Calculated properties

Sn$_2$SrBa$_3$ [No. 72] by DFT-r2SCAN => shear modulus 11.6 GPa, Young's modulus 29.2 GPa, Poisson ratio 0.25, density 4.59 g/cm³, hydrostatic bulk modulus 18.8 GPa, universal anisotropy index 0.44
AgYLa$_2$ [No. 139] by DFT-r2SCAN => shear modulus 20.8 GPa, Young's modulus 52.5 GPa, Poisson ratio 0.26, density 6.39 g/cm³, hydrostatic bulk modulus 36.6 GPa, universal anisotropy index 0.26
Zn$_2$NiMn [No. 139] by DFT-r2SCAN => shear modulus 40.0 GPa, Young's modulus 108 GPa, Poisson ratio 0.35, density 7.96 g/cm³, hydrostatic bulk modulus 113 GPa, universal anisotropy index 7.8
PbTbCuSe3 [Pnma] by DFT-r2SCAN => shear modulus 25.7 GPa, Young's modulus 66.1 GPa, Poisson ratio 0.29, density 7.55 g/cm³, hydrostatic bulk modulus 51.6 GPa, universal anisotropy index 0.56 [observed: PbTbCuSe3 (orthorhombic): density = 7.651 g/cm³ (calculated from X-ray cell)]
AgPd$_2$NiSc$_4$ [No. 166] by DFT-r2SCAN => shear modulus 36.4 GPa, Young's modulus 98.3 GPa, Poisson ratio 0.35, density 6.51 g/cm³, hydrostatic bulk modulus 110 GPa, universal anisotropy index 0.03
Ir$_3$LaSi$_7$ [No. 167] by DFT-r2SCAN => shear modulus 128 GPa, Young's modulus 310 GPa, Poisson ratio 0.21, density 8.75 g/cm³, hydrostatic bulk modulus 180 GPa, universal anisotropy index 0.02
Ti2In2N [R-3m] by r2SCAN+rVV10 => shear modulus 58 GPa, Young's modulus 150 GPa
V$_4$NiZn$_3$Cu$_2$O$_{16}$ [No. 12] by r2SCAN+U => shear modulus 53 GPa, Young's modulus 140 GPa